Calculated properties

Calculations on orthorhombic ErSnGe (space group Cmcm) with r2SCAN yield a shortest Ge–Ge distance of 2.63 Å, a shortest Sn–Sn distance of 2.92 Å and a shortest Er–Ge bond length of 3.00 Å.
Calculations on triclinic C6H14ClGdN10O7 (space group P-1) with r2SCAN+rVV10 yield a shortest O–H bond length of 0.97 Å, a shortest N–H bond length of 1.01 Å, a shortest C–H bond length of 1.09 Å, a shortest C–O bond length of 1.25 Å, a shortest N–N distance of 1.28 Å and a shortest C–N bond length of 1.33 Å.
With r2SCAN, we obtain for orthorhombic CrAu5 (space group Amm2) a shortest Cr–Au bond length of 2.81 Å and a shortest Au–Au distance of 2.83 Å.
With r2SCAN+rVV10, we obtain for monoclinic Na2NdBiTe4 (space group P2/m) a shortest Bi–Te bond length of 3.14 Å, a shortest Nd–Te bond length of 3.17 Å and a shortest Na–Te bond length of 3.21 Å.
With r2SCAN, we obtain for trigonal Ca3YAl8 (space group P3m1) a shortest Al–Al distance of 2.75 Å, a shortest Ca–Al bond length of 3.25 Å and a shortest Y–Al bond length of 3.25 Å.
With r2SCAN, we obtain for CaY2Ir9 (space group R-3m) a shortest Ir–Ir distance of 2.61 Å, a shortest Y–Ir bond length of 3.03 Å and a shortest Ca–Ir bond length of 3.05 Å.
With r2SCAN+U, we obtain for triclinic LiMn2Cl6 (space group P1) a shortest Mn–Cl bond length of 2.32 Å and a shortest Li–Cl bond length of 2.42 Å.
Calculations on orthorhombic Ce2NiPdGe4 (space group Amm2) with r2SCAN yield a shortest Ni–Ge bond length of 2.33 Å, a shortest Pd–Ge bond length of 2.45 Å, a shortest Ce–Ge bond length of 3.15 Å and a shortest Ce–Pd bond length of 3.27 Å.
Calculations on hexagonal Ti9Cr4Co (space group P6_3/mmc) with r2SCAN yield a shortest Ti–Co bond length of 2.37 Å, a shortest Cr–Cr distance of 2.50 Å and a shortest Ti–Cr bond length of 2.67 Å.
With r2SCAN, we obtain for rhombohedral Ca2RhPt3 (space group R-3m) a shortest Rh–Pt bond length of 2.69 Å and a shortest Ca–Pt bond length of 3.14 Å.
Calculations on orthorhombic Mg3Hf2In3 (space group Pmmm) with r2SCAN yield a shortest Hf–In bond length of 3.05 Å, a shortest Mg–Mg distance of 3.05 Å and a shortest Mg–In bond length of 3.07 Å.
With r2SCAN+rVV10, we obtain for tetragonal BiThNTe2 (space group P4/nmm) a shortest Th–N bond length of 2.39 Å and a shortest Bi–Te bond length of 2.86 Å.
Calculations on monoclinic Tl2HgTeSe (space group P2_1/m) with r2SCAN+rVV10 yield a shortest Hg–Se bond length of 2.64 Å, a shortest Hg–Te bond length of 2.83 Å and a shortest Tl–Se bond length of 3.06 Å.
With r2SCAN, we obtain for tetragonal NbWMo2 (space group P4/mmm) a shortest W–Mo bond length of 2.74 Å and a shortest Nb–Mo bond length of 2.78 Å.
With r2SCAN+rVV10, we obtain for triclinic C10H10HgI2N4 (space group P-1) a shortest C–H bond length of 1.08 Å, a shortest N–N distance of 1.27 Å, a shortest C–N bond length of 1.34 Å, a shortest Hg–N bond length of 2.30 Å and a shortest Hg–I bond length of 2.69 Å.
With r2SCAN+rVV10, we obtain for Ba2InTeSe5 (space group Cmc21) a shortest In–Se bond length of 2.58 Å, a shortest Te–Se bond length of 2.58 Å and a shortest Ba–Se bond length of 3.25 Å.